Calculated properties

compound & functional & average phonon frequency of the Sr atoms [1/cm] & average phonon frequency of the Tm atoms [1/cm] & average phonon frequency of the Ru atoms [1/cm] & average phonon frequency of the O atoms [1/cm] \\
\hline
double perovskite Sr$_2$TmRuO$_6$ & DFT-r2SCAN & 126 & 151 & 274 & 398 \\